First-principles data

r2SCAN run on Sc2Ac2Si2C (I4/mmm) finished: energy above the convex hull = 0.0 meV atom⁻¹, atomisation energy per atom = 5.35 eV/atom, Fermi-level density of states = 0.07 per eV per atom, unenhanced Sommerfeld coefficient γ = 1.19 mJ/(mol K²), theoretical density = 5.96 g/cc, spin-orbit-corrected formation energy per atom = -0.773 eV/atom
PBEsol+DMFT run on NbMg2O3 (C2/m) finished: electronic heat capacity coefficient = 16.794 mJ/(mol K²)
a learned potential, quasi-harmonic to first order, at constant pressure, without any electrons' part, on a structure that the potential relaxed and DFT didn't run on WAl6O12 (R-3) finished: constant-pressure heat capacity at 300 K from a machine-learning potential = 310 J/(mol K)
PBEsol run on MgCa3O (Pm-3m) (remark: doubtful) finished: mean linear expansion coefficient α at 300 K = 21.58 ppm/K, mean Gruneisen parameter ⟨γ⟩ (300 K) = 1.715, molar heat capacity at constant pressure and 300 K = 123.10 J/(mol K)
r²SCAN+rVV10 run on BaLaPtTe3 (Cmcm) finished: energy above the convex hull = 121 meV atom⁻¹, atomisation energy per atom = 4.80 eV/atom, Fermi-level density of states = 0.50 per eV per atom, unenhanced Sommerfeld coefficient γ = 7.02 mJ/(mol K²), theoretical density = 7.30 g/cc, spin-orbit-corrected formation energy per atom = -1.435 eV/atom
PBEsol+DMFT run on FeTa6Sb2 (P-62m) finished: electronic heat capacity coefficient = 12.834 mJ/(mol K²)
PBEsol+DMFT run on Pt2NbTiSi2 (P21/c), (2,2) superlattice finished: electronic heat capacity coefficient = 11.046 mJ/(mol K²)
r2SCAN run on Ir2Co (P-3m1) finished: energy above the convex hull = 38 meV atom⁻¹, atomisation energy per atom = 6.29 eV/atom, Fermi-level density of states = 1.07 per eV per atom, unenhanced Sommerfeld coefficient γ = 7.56 mJ/(mol K²), theoretical density = 18.48 g/cc, spin-orbit-corrected formation energy per atom = 0.027 eV/atom
r2SCAN run on Sr3SF3 (R-3) finished: constant-volume heat capacity at 50 K = 42.0 J/(mol K), constant-volume heat capacity at 100 K = 102.9 J/(mol K), constant-volume heat capacity at 200 K = 149.8 J/(mol K), constant-volume heat capacity at 298 K = 162.4 J/(mol K), constant-volume heat capacity at 600 K = 171.5 J/(mol K), constant-volume heat capacity at 1000 K = 173.6 J/(mol K)
PBEsol+DMFT run on D022 VPd3 (I4/mmm), +2% biaxial strain in the (001) plane, other dimensions held finished: electronic heat capacity coefficient = 19.064 mJ/(mol K²)
r²SCAN+rVV10 run on Ga2InBa2Sb4 (C2/m) finished: energy above the convex hull = 55 meV atom⁻¹, atomisation energy per atom = 3.35 eV/atom, Fermi-level density of states = 0.19 per eV per atom, unenhanced Sommerfeld coefficient γ = 4.05 mJ/(mol K²), theoretical density = 6.12 g/cc, spin-orbit-corrected formation energy per atom = -0.649 eV/atom
r2SCAN run on Al2V (I41/amd) finished: atomisation energy per atom = 4.20 eV/atom, Fermi-level density of states = 0.45 per eV per atom, unenhanced Sommerfeld coefficient γ = 3.18 mJ/(mol K²), theoretical density = 4.04 g/cc
r2SCAN run on SnInAg2 (Amm2) finished: energy above the convex hull = 94 meV atom⁻¹, atomisation energy per atom = 2.80 eV/atom, Fermi-level density of states = 0.33 per eV per atom, unenhanced Sommerfeld coefficient γ = 3.16 mJ/(mol K²), theoretical density = 8.64 g/cc, spin-orbit-corrected formation energy per atom = 0.053 eV/atom
r2SCAN run on Cu9Mn3Pr2P7 (P-6) finished: energy above the convex hull = 0.0 meV atom⁻¹, Fermi-level density of states = 0.09 per eV per atom, unenhanced Sommerfeld coefficient γ = 4.4 mJ/(mol K²), theoretical density = 6.68 g/cc, total magnetization excluding 4f moments = 4.8 μB per formula unit
r²SCAN, quasi-harmonic to first order, at constant pressure, with the electrons' part, if any run on fcc copper (Cu) finished: heat capacity at constant pressure at 300 K (r2SCAN) = 24.4 J/(mol K); vs experiment: heat capacity 24.44 J/(mol K) (fcc)
PBEsol+DMFT run on PtV2Si2 (Immm) finished: electronic heat capacity coefficient = 11.235 mJ/(mol K²)
r2SCAN run on Mg2Rh (I4/mmm) finished: vibrational entropy at 50 K = 6.6 J/(mol K), vibrational entropy at 100 K = 24.0 J/(mol K), vibrational entropy at 200 K = 59.1 J/(mol K), vibrational entropy at 298 K = 84.9 J/(mol K), vibrational entropy at 600 K = 134.7 J/(mol K), vibrational entropy at 1000 K = 172.2 J/(mol K)
a learned potential, harmonic, on a structure that the potential relaxed and DFT didn't run on Ca6Se3F8 (Pmm2) finished: MLIP ratio of the top to the bottom of the first phonon gap (1 if gapless) = 1, MLIP zero-point energy E_ZPE = 41.2 meV atom⁻¹, vibrational contribution to the entropy at T = 298 K (ML potential) = 461 J/(mol K)
r2SCAN run on Sc3Ge2S (Immm) finished: energy above the convex hull = 81 meV atom⁻¹, atomisation energy per atom = 5.05 eV/atom, Fermi-level density of states = 0.42 per eV per atom, unenhanced Sommerfeld coefficient γ = 5.94 mJ/(mol K²), theoretical density = 4.35 g/cc
a learned potential, harmonic, at constant volume, without any electrons' part, on a structure that the potential relaxed and DFT didn't run on Zn3BeS4 (I-42m) finished: constant-volume heat capacity CV at 298 K (MLIP, harmonic approximation) = 170.4 J/(mol K)
r2SCAN run on Zr7Hf2Sc (Immm) finished: energy above the convex hull = 80 meV atom⁻¹, atomisation energy per atom = 5.60 eV/atom, Fermi-level density of states = 0.94 per eV per atom, unenhanced Sommerfeld coefficient γ = 22.1 mJ/(mol K²), theoretical density = 7.47 g/cc, spin-orbit-corrected formation energy per atom = 0.055 eV/atom
r2SCAN run on Y3Ni4In7 (C2/m) finished: energy above the convex hull = 54 meV atom⁻¹, atomisation energy per atom = 3.85 eV/atom, Fermi-level density of states = 0.48 per eV per atom, unenhanced Sommerfeld coefficient γ = 15.7 mJ/(mol K²), theoretical density = 7.68 g/cc
r2SCAN run on GaNi2Y (Pmma) finished: energy above the convex hull = 10 meV atom⁻¹, atomisation energy per atom = 4.62 eV/atom, Fermi-level density of states = 0.51 per eV per atom, unenhanced Sommerfeld coefficient γ = 4.80 mJ/(mol K²), theoretical density = 7.15 g/cc
r2SCAN run on Ga8MnZr2 (P4/mmm) finished: energy above the convex hull = 35 meV atom⁻¹, atomisation energy per atom = 3.79 eV/atom, Fermi-level density of states = 0.33 per eV per atom, unenhanced Sommerfeld coefficient γ = 8.6 mJ/(mol K²), theoretical density = 7.16 g/cc